Q: What does DFT (r2SCAN) give for the V₄GaGeC₂(10-10) surface (P-6m2) (slab: large)?
A: The adsorption energy of NH by r2SCAN is -0.71 eV, the adsorption energy of NH2 by r2SCAN is -0.49 eV and the adsorption energy of NH less that of NH2 by r2SCAN is -0.22 eV.